Calculations on MgGeN2 (No. 122) (temperature: 300) with Boltzmann equation in r2SCAN yield a directionally averaged lattice thermal conductivity κ_L at 300 K from the r2SCAN phonon BTE of 67.33 W/m-K, a lowest directional κ_L at 300 K (r2SCAN) of 65.6 W/m-K, a r2SCAN Boltzmann-transport lattice thermal conductivity anisotropy (highest/lowest direction) at 300 K of 1.08, a mean fractional phonon linewidth at T = 300 K from r²SCAN Boltzmann transport calculations of 0.37 % and an off-diagonal fraction κ_OD/κ_L at 300 K (BTE, r2SCAN) of 0.56 %.